First-principles data

* Zn4Sn3GeO12 [No. 8]: MACE-MPA-0 (machine-learned potential) volume of the unit cell 689.3 Å³, number of formula units Z 2
* Mg3Ag5 [C222]: DFT-PBEsol cell volume V 277.0 Å³, number of formula units Z 2
* MgSnO2 [No. 129]: r2SCAN+rVV10 conventional cell volume 115.5 Å³, number of atoms in the cell 8
* AlInN2 [No. 26]: DFT (LDA) cell volume V (8 atoms) 99.40 Å³, volume per atom 12.42 Å³
* RbKMo2F6 [I422]: r2SCAN+U cell volume 374.2 Å³, number of formula units Z 2
* Ho2SbO2 [No. 139]: DFT-r2SCAN unit cell volume (Z = 2) 198.1 Å³, volume per atom 19.81 Å³
* RhCuIn3 [I4mm]: DFT-r2SCAN unit cell volume (Z = 2) 186.1 Å³
* Hf6Pd16AlSi6 [No. 225]: DFT-r2SCAN unit cell volume 1788 Å³, number of atoms in the cell 116, volume per atom 15.41 Å³